First-principles data

MgPt5Ag2 [No. 139]
functional: EAM (force field)
shear modulus (VRH average): 52.42 GPa
E_Hill: 145.0 GPa
second-order elastic constant C11: 265.4 GPa
second-order elastic constant C12: 198.0 GPa
second-order elastic constant C13: 180.8 GPa
second-order elastic constant C33: 221.9 GPa

Zr4AgSnC2 [P-6m2]
functional: MACE-MPA-0 (machine-learned potential)
shear modulus (VRH average): 58.24 GPa
E_Hill: 152.4 GPa
second-order elastic constant C11: 231.4 GPa
second-order elastic constant C12: 98.65 GPa
second-order elastic constant C13: 80.92 GPa
second-order elastic constant C33: 215.5 GPa

ordered Fe3Al0.25Ga0.75 [No. 44]
functional: PET-OMat-S (machine-learned potential)
shear modulus (VRH average): 53.14 GPa
E_Hill: 138.6 GPa
highest Gamma-point phonon wavenumber of the calculated cell: 344.7 cm⁻¹
mixing energy relative to Fe3Ga and Fe3Al in the P63/mmc structure: 1.199 meV per atom
Poisson's ratio (Voigt–Reuss–Hill average): 0.304
longitudinal sound velocity vl (polycrystalline): 4.944 km/s

Te [No. 152], external pressure of 2 GPa
functional: r²SCAN
shear modulus (VRH average): 20.60 GPa
E_Hill: 51.42 GPa
second-order elastic constant C11: 47.44 GPa
second-order elastic constant C12: 13.59 GPa
second-order elastic constant C13: 32.19 GPa
experiment: Te (P3121) at ambient pressure: shear modulus = 16.7 GPa (polycrystal, 298 K), Young's modulus = 41 GPa, C11 = 32.7 GPa (single crystal, 295 K, sound velocity), C12 = 9 GPa (single crystal, 293 K, ultrasonic); Te (trigonal, P3121) at ambient pressure: C13 = 24.9 GPa (single crystal, 298 K)

InNbO4 [No. 13]
functional: PBEsol
shear modulus (VRH average): 64.87 GPa
E_Hill: 173.2 GPa
Poisson's ratio (Voigt–Reuss–Hill average): 0.335
longitudinal sound velocity vl (polycrystalline): 6.468 km/s
transverse elastic wave velocity in the polycrystal: 3.225 km/s
ΘD (elastic): 469.8 K

FrKAgAuTe2 [No. 164], (2,2) superlattice
functional: r²SCAN
shear modulus (VRH average): 15.74 GPa
E_Hill: 39.85 GPa
second-order elastic constant C11: 72.62 GPa
second-order elastic constant C12: 33.30 GPa
second-order elastic constant C13: 11.63 GPa
second-order elastic constant C33: 30.73 GPa

PbZn2O3 [No. 71], at the lattice parameters of BaZn2O3
functional: SevenNet-l3i5 (machine-learned potential)
shear modulus (VRH average): 30.87 GPa
E_Hill: 83.49 GPa
Poisson's ratio (Voigt–Reuss–Hill average): 0.352
longitudinal sound velocity vl (polycrystalline): 4.205 km/s
transverse elastic wave velocity in the polycrystal: 2.008 km/s
ΘD (elastic): 279.3 K

VMoNi12In2 [No. 139]
functional: PET-OMat-S (machine-learned potential)
shear modulus (VRH average): 79.75 GPa
E_Hill: 208.5 GPa
second-order elastic constant C11: 310.9 GPa
second-order elastic constant C12: 91.20 GPa
second-order elastic constant C13: 142.3 GPa
second-order elastic constant C33: 249.9 GPa